r²SCAN predicts that In4Cu (space group P4/mmm, #123) has a calculated band-gap energy of 0.00 eV.

HSE gives Mg2BaN2 (space group P-3m1, #164) a calculated band-gap energy of 1.94 eV.

LDA predicts that Ga2Ti4VTa (space group I4/mmm, #139) has a calculated band-gap energy of 0.00 eV.

r²SCAN predicts that V2AlC (space group R3m) has a calculated band-gap energy of 0.00 eV. Experimentally, V2AlC (MAX phase) has a band gap of 0 eV (metallic, no gap).

HSE predicts that VN2F4 (space group P2/m, #10) has a calculated band-gap energy of 4.05 eV.

HISS+SOC predicts that SnNb3Ge5 (space group C2, #5) (same cell size and shape as V3SnGe5) has a calculated band-gap energy of 0.00 eV.

HSE gives SnSi5 (space group Imm2, #44) a calculated band-gap energy of 0.82 eV.

HSE predicts that NpAgK2Cl8 (space group P2/m, #10) has a calculated band-gap energy of 1.36 eV.